{"formula": "AgSc2InTe4", "sg": "Cmcm", "xc": "r²SCAN+rVV10", "density of states at the Fermi level [per eV per atom]": 0.028}
{"formula": "BiCuSeO", "sg": "P4/nmm", "case": "+0.75% biaxial strain in the (001) plane", "xc": "r²SCAN", "V/N [Å^3/atom]": 17.4}
{"formula": "CaV3O7", "sg": "Pnma", "xc": "PBEsol+U", "remark": "without LO-TO splitting", "highest phonon wavenumber at q = 0 (without LO–TO splitting) [cm^-1]": 1054}
{"formula": "Fm-3m MgO(100) on F-43m LiAlGe(100)", "xc": "r²SCAN+rVV10", "work per unit area to separate the interface into two free surfaces [J m-2]": 0.882, "closest atomic contact across the interface [angstrom]": 1.88, "interfacial dipole energy [eV]": -2.15}
{"formula": "LaRu2SiAs", "sg": "I4mm", "xc": "MS-B86bl", "V/N [Å^3/atom]": 18.0}
{"formula": "Fm-3m RbI(100) on Fd-3m Si(100)", "xc": "r²SCAN+rVV10 with HSE06 band edges", "valence band step from Si to RbI [eV]": -2.51, "conduction band step from Si to RbI [eV]": 0.979}
{"formula": "LiCoPO4", "sg": "C2/c", "xc": "r²SCAN+U", "m_e* (3° from c*) [m_0]": 17}
{"formula": "Na6CaCl8", "sg": "Fm-3m", "xc": "r²SCAN", "bulk modulus B [GPa]": 22}
{"formula": "CuAgHgSnS4", "sg": "I-4", "case": "+1.5% biaxial strain in the (001) plane", "xc": "r²SCAN", "lowest optical phonon frequency at Γ (imaginary shown as negative) [cm^-1]": 32.85}
{"formula": "Mg7Pd2Ga2", "sg": "C2/m", "case": "(11-4)-oriented surface", "xc": "r²SCAN", "electron work function [eV]": 3.91}
{"formula": "BiFeO3", "sg": "Cc", "xc": "HSE", "calculated direct band gap [eV]": 3.26}
{"formula": "Bi6ZrO8(PO4)2", "sg": "C2", "xc": "r²SCAN", "bulk modulus B [GPa]": 62}
{"formula": "HfS2 (0001) [P-3m1] covered by HoMg (111) [Pm-3m]", "xc": "r²SCAN+rVV10", "remark": "this method failed a lab check: work of separation", "work per unit area to separate the interface into two free surfaces [J m-2]": 1.74}
{"formula": "BaAlSi4O3N5", "sg": "Cmc2_1", "xc": "r²SCAN", "highest polar longitudinal optical phonon frequency [cm^-1]": 1193}
{"formula": "ScW5Mo6", "sg": "Immm", "xc": "r²SCAN", "Sc 3d electron count per atom (filled states)": 2.0, "barycentre of the filled part of the Sc 3d band referenced to the Fermi energy [eV]": -1.76, "W 5d electron count per atom (filled states)": 4.8, "barycentre of the filled part of the W 5d band referenced to the Fermi energy [eV]": -2.75, "Mo 4d electron count per atom (filled states)": 5.3, "barycentre of the filled part of the Mo 4d band referenced to the Fermi energy [eV]": -2.55}
{"formula": "amorphous B-Si-C (20 at.% Si and 8 at.% C, balance B, density 2.234 g/cm³)", "xc": "r²SCAN+rVV10", "remark": "a learned potential made the glass", "harmonic heat capacity at 500 K [J/(g K)]": 1.38, "harmonic heat capacity at 600 K [J/(g K)]": 1.47}